Calculated properties

formula & space group & functional & result \\
\hline
carbon monoxide & P2$_{1}$3 & vdW-DF-C09 & cell volume (8 atoms) 138.6 Å³ \\
Li$_{2}$LuBiS$_{4}$ & C2/m & LAK & cell volume 339.6 Å³; number of atoms in the cell 16 \\
PdAg2 & Pnma & r2SCAN & cell volume (Z = 4) 199.5 Å³; volume per atom 16.63 Å³ \\
TiV$_{9}$O$_{25}$ & P$\bar{1}$ & r2SCAN+U & cell volume 877.8 Å³; number of atoms in the cell 70 \\
lithium orthothioborate & Pnma & r2SCAN & cell volume 505.4 Å³; number of atoms in the cell 28 \\
Cr$_{15}$Ta$_{16}$TeO$_{88}$ & R3m & r2SCAN+rVV10 & cell volume (hexagonal axes) 5087 Å³; number of formula units Z 3 \\
CsV(C2O4)2·6H2O & C2/m & r2SCAN+U+rVV10 & cell volume (Z = 2) 659.2 Å³; volume per atom 10.30 Å³ \\
boron nitride & Fmm2 & GFN1-xTB (tight binding) & cell volume (8 atoms) 74.29 Å³ \\
ferroelectric perovskite cadmium titanium oxide & Pna2$_{1}$ & r2SCAN & cell volume (20 atoms) 221.7 Å³ \\
InGaAl2B2Sb6 & Cm & HISS & cell volume 621.2 Å³; number of formula units Z 2 \\
ScCu3 & Pm-3m & r2SCAN & cell volume 57.28 Å³; number of atoms in the cell 4; volume per atom 14.32 Å³ \\
Ti$_{3}$CuZn$_{2}$ & P4/mmm & r2SCAN & cell volume 89.86 Å³; number of atoms in the cell 6; volume per atom 14.98 Å³ \\
YAl$_{5}$N$_{6}$ & C2/m & PET-OMat-S (machine-learned potential) & cell volume (24 atoms) 230.3 Å³ \\
rock-salt PbTe & Fm-3m & rSCAN & cell volume 278.7 Å³; number of atoms in the cell 8 \\
NiAgIn & P3m1 & CHGNet 0.3.0 (machine-learned potential) & cell volume (Z = 2) 100.0 Å³ \\
LaAg$_{3}$Al$_{2}$ & P6/mmm & MS-PBEl & cell volume (6 atoms) 120.9 Å³; volume per atom 20.16 Å³ \\
In5As3S3 & Pmm2 & HSE12 & cell volume 314.7 Å³; number of formula units Z 1 \\
Bi2TeI & R-3m & rev-vdW-DF2 & cell volume (hexagonal axes) 903.6 Å³; number of atoms in the cell 24 \\
VS$_{2}$F & Cmcm & r2SCAN+rVV10 & cell volume (Z = 4) 287.8 Å³ \\
CaAu$_{3}$Ge$_{2}$ & C2/m & r2SCAN & cell volume (24 atoms) 469.0 Å³ \\
4H-Cu & P63/mmc & PET-MAD-S 1.6 (machine-learned potential) & cell volume 45.81 Å³; number of atoms in the cell 4 \\
CuAl2Se4 & I-42m & LDA & cell volume 313.7 Å³; number of formula units Z 2 \\
CaLaNi$_{2}$Pb$_{2}$ & P$\bar{3}$m1 & HISS & cell volume (6 atoms) 136.3 Å³ \\
ScAlN2 & P-4m2 & PET-OMat-S (machine-learned potential) & cell volume 50.34 Å³; number of formula units Z 1; volume per atom 12.59 Å³ \\
Ca$_{3}$ScAlSb$_{4}$ & C2 & r2SCAN & cell volume 1122 Å³; number of formula units Z 4; volume per atom 31.17 Å³ \\
W$_{2}$MoReS$_{8}$ & P3m1 & PBE+D3(BJ) & cell volume (12 atoms) 206.6 Å³ \\
Hg$_{3}$Zn$_{2}$Al & Cmmm & PBEsol & cell volume 229.6 Å³; number of atoms in the cell 12 \\
Ga$_{4}$As$_{3}$N & P$\bar{4}$3m & PET-MAD-S 1.6 (machine-learned potential) & cell volume 155.5 Å³; number of formula units Z 1; volume per atom 19.44 Å³ \\
NaW2O6 & I4/mmm & PBEsol & cell volume (Z = 4) 448.9 Å³; volume per atom 12.47 Å³ \\
YRh$_{2}$Al$_{2}$ & I4/mmm & vdW-DF-cx & cell volume 174.8 Å³; number of formula units Z 2 \\
Co$_{3}$NiCu$_{3}$ & Fmm2 & SevenNet-0 (machine-learned potential) & cell volume (Z = 4) 317.1 Å³ \\
sulphur & Cmcm & HSE06+D3 & cell volume (8 atoms) 206.2 Å³ \\